PBEsol+DMFT gives CoCu$_{3}$ [#166] a Sommerfeld coefficient of 27.472 mJ/(mol K²).
r2SCAN predicts that Zn$_{2}$SiO$_{5}$ [#44] has an isochoric molar heat capacity at 50 K of 25.6 J/(mol K), an isochoric molar heat capacity at 100 K of 63.2 J/(mol K), an isochoric molar heat capacity at 200 K of 111.2 J/(mol K), an isochoric molar heat capacity at 298 K of 140.0 J/(mol K), an isochoric molar heat capacity at 600 K of 178.4 J/(mol K) and an isochoric molar heat capacity at 1000 K of 191.2 J/(mol K).
r2SCAN+rVV10 gives LiMn$_{3}$S$_{4}$F$_{2}$ [#164] an E_above_hull of 176 meV/atom, a cohesive energy (E$_{coh}$) of 4.09 eV atom⁻¹, a total density of states (TDOS) at E$_{F}$ of 0.23 per eV per atom, a γ$_{bare}$ of 5.4 mJ/(mol K²) and a calculated density of 3.55 g/cm3.
PBEsol+DMFT predicts that MnFe$_{2}$Ni [#99] has a Sommerfeld coefficient of 45.84 mJ/(mol K²).
r2SCAN gives Cr$_{3}$RhN [#221] an isochoric molar heat capacity at 50 K of 23.5 J/(mol K), an isochoric molar heat capacity at 100 K of 59.5 J/(mol K), an isochoric molar heat capacity at 200 K of 90.5 J/(mol K), an isochoric molar heat capacity at 298 K of 104.0 J/(mol K), an isochoric molar heat capacity at 600 K of 118.0 J/(mol K) and an isochoric molar heat capacity at 1000 K of 122.0 J/(mol K).
r2SCAN gives CaRu$_{2}$GeP [#107] an E_above_hull of 0.0 meV/atom, a cohesive energy (E$_{coh}$) of 5.21 eV atom⁻¹, a total density of states (TDOS) at E$_{F}$ of 0.51 per eV per atom, a γ$_{bare}$ of 6.00 mJ/(mol K²) and a calculated density of 6.78 g/cm3.
r2SCAN+rVV10, harmonic predicts that Mg2PtAg [Fm-3m] has a ratio of upper to lower edge energy of the lowest-energy phonon gap with the r2SCAN meta-GGA (taken as 1 if gapless) of 1.94, a r2SCAN-calculated energy of zero-point motion of 31.6 meV/atom and a S$_{vib}$(298 K, r2SCAN) of 141.2 J/(mol K).
r2SCAN+U gives CaFeTeO$_{6}$ [#163] (remark: Force constants that were fitted to randomly displaced supercells do give a clearly imaginary mode, which these waves may have missed) a phonon contribution to the entropy (T = 50 K) of 9.0 J/(mol K), a phonon contribution to the entropy (T = 100 K) of 36.9 J/(mol K), a phonon contribution to the entropy (T = 200 K) of 102.6 J/(mol K), a phonon contribution to the entropy (T = 298 K) of 162.0 J/(mol K), a phonon contribution to the entropy (T = 600 K) of 294.3 J/(mol K) and a phonon contribution to the entropy (T = 1000 K) of 403.2 J/(mol K).